Computed values

Cs$_{23}$Ti$_{12}$O$_{35}$ (P1) | r2SCAN+U | crystallographic density D$_{x}$: 4.22 g/cm³ | ΔE vs. competing phases: 28 meV atom⁻¹
SrThBr$_{6}$ (C2/m) | r2SCAN+rVV10 | m$_{h}$ at 4° to [001]: 3.7 m_e | m$_{h}$* (∥ b): 3.7 m_e | m$_{h}$* (4° from a*): 7.9 m_e
ReH$_{7}$C$_{2}$O$_{5}$ (P$\bar{1}$) | r2SCAN+rVV10 | hull distance: 192 meV atom⁻¹ | E$_{coh}$: 4.41 eV atom⁻¹ | crystallographic density D$_{x}$: 3.70 g/cm³ | SOC-corrected formation energy: -0.806 eV atom⁻¹
Ca$_{2}$MgScS$_{4}$ (P2/m) | r²SCAN | Im ε$_{inter}$ at ħω = 0.5 eV: 0.70 | Im ε$_{inter}$ at ħω = 0.75 eV: 0.30 | Im ε$_{inter}$ at ħω = 1 eV: 0.25 | Im ε$_{inter}$ at ħω = 1.25 eV: 0.71 | Im ε$_{inter}$ at ħω = 1.5 eV: 1.4 | Im ε$_{inter}$ at ħω = 2 eV: 1.1
K$_{5}$BiO$_{5}$ (C2) | HSE06 | calculated minimum vertical gap between the valence and conduction bands: 2.73 eV
PtSnI$_{6}$ (R$\bar{3}$), (0001)-oriented surface | r2SCAN+rVV10 | surface formation energy: 0.27 J m⁻²
TaO2 (I41/a) | r²SCAN | elastic constant C$_{16}$: -0.4 GPa
PdCu$_{3}$Al$_{4}$ (P4/mmm) | r²SCAN | V$_{zz}$(Pd): 1.36 ×10²¹ V/m² | EFG asymmetry parameter η at the Pd site: 0.00 | magnitude of e²qQ/h at the Pd site: 21.8 MHz | frequency of the uppermost Pd NQR line: 6.53 MHz
Mn2Pt9Ga (P4/mmm) | r²SCAN | elastic constant C$_{11}$: 312 GPa | elastic constant C$_{12}$: 188 GPa | elastic constant C$_{13}$: 191 GPa | elastic constant C$_{33}$: 313 GPa | elastic constant C$_{44}$: 96.4 GPa | elastic constant C$_{66}$: 102 GPa
Cs$_{2}$Ni$_{2}$PaS$_{4}$ (C2/m) | r²SCAN | largest magnetic moment from the spin density integrated over an atomic sphere: 0.35 Bohr magnetons
Co$_{3}$Ir (Imm2) | r²SCAN | Im ε$_{inter}$ at ħω = 0.5 eV: 53 | Im ε$_{inter}$ at ħω = 0.75 eV: 41 | Im ε$_{inter}$ at ħω = 1 eV: 42 | Im ε$_{inter}$ at ħω = 1.25 eV: 50 | Im ε$_{inter}$ at ħω = 1.5 eV: 56 | Im ε$_{inter}$ at ħω = 2 eV: 37
P42/mnm RuO2(110) on Pnnm PtO2(110) | r2SCAN+rVV10 | minimum atom–atom distance between film and substrate: 1.96 Å | interface dipole (ID): -1.72 eV
NiPd$_{2}$Pt (P4/mmm) | r²SCAN | minimum Ni–Pd interatomic distance: 2.57 Å | nearest-neighbour spacing d(Pt–Pt): 2.74 Å
ZrOsAs (P$\bar{6}$2m) | r²SCAN | CIELAB lightness L*: 77 | CIE a*: 0.00 | b*: -1 | CIELAB chroma: 1
PbTiO$_{3}$ (R$\bar{3}$) | r²SCAN | V$_{zz}$(O): 4.41 ×10²¹ V/m² | EFG asymmetry parameter η at the O site: 0.13 | magnitude of e²qQ/h at the O site: 2.73 MHz | frequency of the uppermost O NQR line: 0.816 MHz
Sr3Ca2Al9 (R-3m) | r²SCAN | Sr 4d projected DOS at the Fermi level (states/eV per Sr atom): 0.40 | Ca 3d projected DOS at the Fermi level (states/eV per Ca atom): 0.30 | Al 3p projected DOS at the Fermi level (states/eV per Al atom): 0.31